Compound	Symmetry	Case	Method	Remark	Result
Ba2CuZn	R3m	at 4.5 GPa	SevenNet-l3i5 (machine-learned potential)	doubtful: it relaxed to a cell whose proportions differ from the given one's by over 8%	lowest optical phonon frequency at Γ (imaginary shown as negative) 62.48 1/cm
C11b AlCr2	-	+2% uniaxial deformation along [100], cell otherwise fixed	HSE12	-	theoretical energy gap 0.0 eV